Calculated properties

PbFCl-type BaIF; r²SCAN+rVV10; total spin moment: 0.00 μB/formula unit
orthorhombic LiBiFe2O6 (space group Fdd2); r²SCAN+U; total spin moment: 0.00 μB/formula unit
MnCoAl2 (space group P4/mmm); r2SCAN; total spin moment: 2.53 μB per formula unit
orthorhombic K2NaBAs2 (space group Immm); r²SCAN+rVV10; magnetic moment: 0.00 μB per formula unit
cubic Mn6BiO8 (space group Fm-3m); PBE+U; net magnetic moment: 27.06 μB per formula unit
orthorhombic BaSrHf2N4 (space group Pbca); r2SCAN; magnetic moment: 0.00 μB per formula unit
cubic PbMn4Fe3O12 (space group Im-3); r2SCAN; magnetic moment per formula unit: 0.00 μB
cubic IrPTe (space group P2_13); r2SCAN; net magnetic moment: 0.00 μB per formula unit
tetragonal Y2PdMn3Ga4 (space group P-4m2); r²SCAN+rVV10 (remark: another spin order may be lower); total magnetic moment per formula unit: 11.37 μB
tetragonal Li2GaBSe4 (space group I-4); HSE06; total magnetic moment: 0.00 μB/formula unit
rhombohedral KLu2FeSe6 (space group R-3); HISS (remark: another spin order may be lower); total spin moment per formula unit: 1.0 μB
tetragonal Mn4Al6WO16 (space group I-4); PBE+U; magnetic moment per formula unit: 0.00 μB
rhombohedral La6Mg3N (space group R-3m); r2SCAN; net magnetic moment: 2.34 μB/formula unit
FeRu3Ga4 (space group P4/mmm); PBEsol (remark: another spin order may be lower); total spin moment per formula unit: 1.39 μB
orthorhombic Hf2ZrVN4 (space group Cmmm); HSE06 (remark: another spin order may be lower); net moment: 1.83 μB/formula unit
1T-GeTe2; r²SCAN+D4; magnetic moment: 0.00 μB/formula unit
orthorhombic Nb3GaN (space group Cmcm); r²SCANh; total spin moment: 0.00 μB/formula unit
trigonal NaCuMnTe2 (space group P3m1); PBEsol0 (remark: other calculations of this phase find no net moment); total magnetic moment: 5.0 μB/formula unit
AgPbF8 (space group P2/m); r2SCAN; total spin moment: 0.00 μB/formula unit
tetragonal Li2MgCoN2 (space group I-42d); r2SCAN; net moment: 0.00 μB/formula unit
hexagonal Y2Co6Al3B (space group P-6m2); MVS (remark: doubtful; another spin order may be lower); total magnetic moment: 3.56 μB/formula unit
monoclinic Fe10CoPd (space group C2/m); PBEsol (remark: another spin order may be lower); total spin moment per formula unit: 27.11 μB
trigonal SrSn2Bi2As4 (space group P-3m1); PBEsol; magnetic moment: 0.00 μB/formula unit
orthorhombic VP2O7 (space group Fdd2); r2SCAN; net moment: 0.00 μB per formula unit
rhombohedral BaTa2O3(AsO4)2 (space group R-3c); PBEsol; magnetic moment: 0.00 μB per formula unit
orthorhombic RuAl2Sn4 (space group Pmma); r2SCAN; magnetic moment per formula unit: 0.00 μB
rhombohedral Na4Ce3NpS8 (space group R-3m); r2SCAN; total spin moment: 7.00 μB/formula unit
cubic MnHfF6 (space group Fm-3m); r2SCAN (remark: other calculations of this phase find no net moment); magnetic moment: 5.00 μB per formula unit
rhombohedral CrMoN2 (space group R-3m); PBE (remark: not the ground state); magnetic moment per formula unit: 2.79 μB
orthorhombic Hf2Ni2H (space group Amm2); r2SCAN; magnetic moment: 0.00 μB per formula unit
tetragonal SrCu2O3 (space group P4/mmm); r2SCAN; total magnetic moment per formula unit: 0.69 μB
orthorhombic CaPtCd2 (space group Cmcm); r2SCAN; total spin moment: 0.00 μB per formula unit